First-principles data

BaSr₂Ge₃S₉ (P1̄, triclinic) by r2SCAN+rVV10 -> hole effective mass along [11̄0] 0.44 m_0, effective mass of holes at an angle of 26° to [110] 15 m_0, effective mass of holes at 15° to the c-axis 28 m_0
ceria (CeO2) (Fm-3m), Sc on Ce's site by HSE06 (remark: the host may rearrange around Sc_Ce(+1)) -> net spin magnetic moment ms at defect charge +1 2 Bohr magnetons
amorphous Al40Hf38La22 oxide by r2SCAN+rVV10 (remark: a learned potential made the glass; this method failed its lab check; its conductivities tend to be low) -> Allen-Feldman thermal conductivity at room temperature 0.801 W m-1 K-1, thermal diffusivity D at room temperature 0.335 mm²/s
LiMg₂RuH₇ (P6₃/mmc, hexagonal), Tb_Li, in equilibrium with the phases into which the crystal would decompose by r2SCAN with HSE06 band edges (remark: further charges may be stable) -> midgap formation energy -0.71 eV
HgCrNpO₆ (C2/c, monoclinic) by r²SCAN -> E_f -2.08 eV atom⁻¹
MnAlSi (I4/mmm) by PBEsol -> lowest optical-branch frequency at the BZ center (negative for an imaginary mode) 126.0 cm^-1
USi3 (Pm-3m) by r²SCAN -> interband imaginary permittivity ε″ at 0.5 eV 32, interband imaginary permittivity ε″ at 0.75 eV 31, interband imaginary permittivity ε″ at 1 eV 65, interband imaginary permittivity ε″ at 1.25 eV 38, interband imaginary permittivity ε″ at 1.5 eV 33, interband imaginary permittivity ε″ at 2 eV 26
CdAsP (C2), at 0.5 GPa by r²SCAN -> first-shell Cd bond distance (max.) 2.966 Å, relative volume change -1.116 %
C14H19NO4 (P21) by r2SCAN+rVV10 -> energy above the hull (EAH) 133 meV/atom, E_coh 4.75 eV atom⁻¹, calculated density 1.33 g cm⁻³
Mn2FeAs2 (Ibam) by r²SCAN -> volume magnetization μ0M 0.82 T, spin polarization of the density of states at the Fermi level 79 %
Ga₂AlInP₄ (Cm, monoclinic) by LDA -> E_f -0.24 eV atom⁻¹
ZnInAlO4 (Cmcm), Zn on In's site by r2SCAN with HSE06 band edges (remark: further charges may be stable) -> (0/-) defect level above the top of the valence band 1.15 eV, (0/-) defect level below the bottom of the conduction band 2.18 eV
D03 Ta₃W by r²SCAN -> mean atomic volume 17.4 Å³/atom
RbAg₃S₂ (C2/m, monoclinic) by r²SCAN -> ν of the strongest IR band 143 cm^-1, integrated IR intensity (strongest peak) 396 km/mol, total integrated IR intensity 986 km/mol, highest polar LO phonon frequency 270 cm^-1
monoclinic silicon arsenide by r2SCAN+SOC (remark: The undoped crystal's own electrons and holes change the coefficient by 10 μV/K or more up to 10¹⁸ per cm³ at 900 K, and the second set's often at heavier doping and lower temperature too. Those values hang on the gap, and on giving electrons and holes the same relaxation time. r2SCAN usually makes a gap too narrow. HSE06 gives these bands a gap of 1.52 eV) -> intrinsic S at 600 K -260 μV/K, intrinsic S at 900 K -186 μV/K
ordered Ta₀.₈Nb₀.₂ (I4/m, tetragonal) by r²SCAN -> Drude plasma frequency in the a direction 7.5 eV, plasma energy along the c axis 8.3 eV
NiGeS3 (Amm2) by r2SCAN+rVV10 -> me* 0.80 m_0
BaCu₂O₄ (I4₁/a, tetragonal) by r2SCAN+SOC -> spin-orbit-induced spin splitting in the valence band 0.00 meV, valence-band spin-splitting coefficient α 0.00 eV Å, magnitude of the conduction-band spin splitting 0.00 meV, spin-splitting strength α in the conduction band 0.00 eV Å
CaNi₂Al₂ (P4/nmm, tetragonal) by r²SCAN -> principal EFG component Vzz at the Ca site 0.60 ×10²¹ V/m², (Vxx − Vyy)/Vzz at the Ca site 0.00, modulus of the calcium nuclear quadrupole coupling e²Qq/h 0.593 MHz, highest NQR transition frequency for Ca 0.127 MHz
Cs2ZnOF2 (Cmcm) by r²SCAN -> total magnetic moment per atom 0.00 μB/atom
AgCd₂InS₄ (Cm, monoclinic) by HSE06 with spin-orbit coupling where it matters, at 300 K -> density of states effective mass for electrons mde with the HSE06 hybrid functional 0.17 m_0
CoPd2Ag (P4/mmm) by r²SCAN -> density of states at the Fermi energy 0.74 per eV per atom
Mg₂Pd₉Au (P4/mmm, tetragonal) by r²SCAN -> shear elastic modulus 46.3 GPa, Young's modulus of elasticity 126 GPa, Poisson's ratio ν 0.36, calculated density 10.9 g cm⁻³, K 155 GPa, elastic anisotropy (universal index) 1.4
Nb₈W (I4/mmm, tetragonal), (110) surface, 20.8 Å film by GAM -> density of electronic states g(E) within roughly 0.2 eV on either side of the Fermi level 1.324 states/eV per atom